DFT results

| Compound | Space group | Method | Remark | Result |
|---|---|---|---|---|
| K2TaNbO6 | P4mm | PBE | - | cell volume V 132.3 Å³; number of formula units Z 1 |
| orthorhombic Sr2Pd2SiGe5 | Amm2 | r²SCAN | - | cell volume V 405.7 Å³; number of formula units Z 2; volume per atom 20.29 Å³ |
| linzhiite (iron disilicide) | - | HSEsol | - | cell volume V 35.42 Å³; number of atoms in the cell 3 |
| tetragonal Ba3Pa2O5N2 | I4/mmm | r²SCAN | - | cell volume V (24 atoms) 445.7 Å³ |
| tetragonal YInN2 | P4/mmm | PBE | - | cell volume V 55.80 Å³; number of formula units Z 1 |
| monoclinic W4S4Se3Te | Pm | rev-vdW-DF2 | - | cell volume V (12 atoms) 238.4 Å³ |
| orthorhombic Hf4Ni3Co | Pmmm | PET-OMat-S (machine-learned potential) | - | cell volume V 127.1 Å³; number of formula units Z 1; volume per atom 15.89 Å³ |
| NaAgPdH4 | P42/mmc | PBE | - | cell volume V 164.6 Å³; number of formula units Z 2; volume per atom 11.75 Å³ |
| hexagonal Zr7Ir3 | P6_3mc | r²SCAN | - | cell volume V 423.8 Å³; number of atoms in the cell 20; volume per atom 21.19 Å³ |
| C6H8N10O10 | P-1 | rVV10 | doubtful: the cell isn't fully relaxed | cell volume V 338.8 Å³; number of formula units Z 1; volume per atom 9.965 Å³ |
| monoclinic AuIn8Bi2 | C2/m | PBEsol | - | cell volume V (22 atoms) 601.6 Å³ |
| trigonal ordered Ge1.5Si0.5C | P3m1 | r²SCAN+rVV10 | - | cell volume V (6 atoms) 91.96 Å³; volume per atom 15.33 Å³ |